First-principles data

DFT-r2SCAN gives cubic Ta4H3 (I-43d, #220) a unit cell volume of 317.5 Å³, a number of formula units Z of 4 and a volume per atom of 11.34 Å³.

PET-OMat-S (machine-learned potential) predicts that trigonal CdAuNaS2 (P3m1, #156) has a unit cell volume (5 atoms) of 115.8 Å³ and a volume per atom of 23.16 Å³.

PET-OMAD-S (machine-learned potential) gives monoclinic Ta4AsP3 (C2, #5) a unit cell volume of 253.8 Å³, a number of formula units Z of 2 and a volume per atom of 15.86 Å³.

DFT-PBEsol gives tetragonal hafnium(II) oxide (I41md, #109) a unit cell volume (8 atoms) of 94.08 Å³.

DFT-PBEsol gives orthorhombic In2Pd3Co3Sb2 (Pmm2, #25) a unit cell volume of 168.2 Å³ and a number of atoms in the cell of 10.

DFT-r2SCAN gives tetragonal Ir4Ti3 (I4/mmm, #139) a unit cell volume of 210.8 Å³, a number of formula units Z of 2 and a volume per atom of 15.06 Å³.

DFT (LDA) gives hexagonal zinc telluride (P63mc, #186) a unit cell volume of 111.0 Å³ and a number of atoms in the cell of 4.

DFT (LDA) predicts that cubic InZnPt (F-43m, #216) has a unit cell volume (12 atoms) of 224.0 Å³.

DFT-HSE06 gives orthorhombic Ga5InCa4Si2 (Imm2, #44) a unit cell volume of 563.8 Å³, a number of formula units Z of 2 and a volume per atom of 23.49 Å³.

r²SCAN+rVV10 predicts that Rb2La2ZnTe5 (Cmcm) has a unit cell volume (40 atoms) of 1553 Å³.

DFT-r2SCAN predicts that rhombohedral MoTl3O3F3 (R3, #146) has a unit cell volume (hexagonal axes) of 551.4 Å³, a number of atoms in the cell of 30 and a volume per atom of 18.38 Å³.

PET-OMAD-S (machine-learned potential) gives monoclinic BAl3N4 (Pm, #6) a unit cell volume (16 atoms) of 148.7 Å³.